First-principles data

r²SCAN gives Ce₃Bi₂S (#71) a unit cell volume of 385.1 Å³, a number of formula units Z of 2 and a volume per atom of 32.09 Å³.
rev-vdW-DF2 gives BiTe₂ (#12) a unit cell volume of 832.6 Å³, a number of formula units Z of 8 and a volume per atom of 34.69 Å³.
r²SCAN+D4 gives IrSb₃ (#204) a unit cell volume of 802.9 Å³ and a number of formula units Z of 8.
LAK gives B2 YZn a unit cell volume (Z = 1) of 47.72 Å³.
optB86b-vdW predicts that Ru₂RhAl₄ (#166) has a unit cell volume (hexagonal axes, 21 atoms) of 310.0 Å³.
HSEsol gives OsIn3 (P42/mnm) a unit cell volume (16 atoms) of 351.9 Å³.
TM gives Co₄N (#221) a unit cell volume of 50.28 Å³, a number of formula units Z of 1 and a volume per atom of 10.06 Å³.
PET-MAD-S 1.6 (machine-learned potential) gives Al₂S₂Te (#109) a unit cell volume of 514.8 Å³ and a number of atoms in the cell of 20.
r²SCAN predicts that Mn2GaGe (P4/mmm) has a unit cell volume of 59.20 Å³ and a number of formula units Z of 1.
LDA gives NbBi (#109) a unit cell volume (Z = 4) of 178.6 Å³.
PET-OMat-S (machine-learned potential) gives Ta₃Nb₄Mo (#229) a unit cell volume (Z = 2) of 286.5 Å³ and a volume per atom of 17.90 Å³.
rSCAN gives SiGe (#194) a unit cell volume (4 atoms) of 71.30 Å³.
PBE0 gives Cs₂Hg₃S₄ (#72) a unit cell volume (Z = 4) of 1098 Å³.
GAM predicts that Zr₂ScPt₃Pd₃In₃ (#44) has a unit cell volume of 443.4 Å³ and a number of atoms in the cell of 24.
CHGNet 0.3.0 (machine-learned potential) predicts that SiO₂ (#20) has a unit cell volume (24 atoms) of 384.4 Å³.
r²SCAN gives AgCu₂Sn (#216) a unit cell volume (16 atoms) of 254.1 Å³.
r²SCAN+rVV10 gives Na2Hf(OH)6 (R-3) a unit cell volume (hexagonal axes) of 423.9 Å³ and a number of atoms in the cell of 45.
PET-MAD-S 1.6 (machine-learned potential) predicts that Ge2Sb2Se5 (Cm) has a unit cell volume of 485.6 Å³ and a number of formula units Z of 2.
r²SCAN predicts that Pt₂IBr₃ (#1) has a unit cell volume (12 atoms) of 367.0 Å³.
r²SCAN gives Ba₃SrCo₂O₉ (#164) a unit cell volume of 216.4 Å³ and a number of atoms in the cell of 15.
r²SCAN predicts that Y2Ni4In3 (Cmce) has a unit cell volume of 647.3 Å³ and a number of formula units Z of 4.
r²SCAN gives TaNbC2 (R-3m) a unit cell volume (hexagonal axes) of 134.2 Å³ and a number of formula units Z of 3.
r²SCAN gives Ti₂RuP₃ (#167) a unit cell volume (hexagonal axes, 36 atoms) of 531.7 Å³.
GGA-PBE gives diamond-cubic Ge (#227) a unit cell volume (8 atoms) of 193.5 Å³.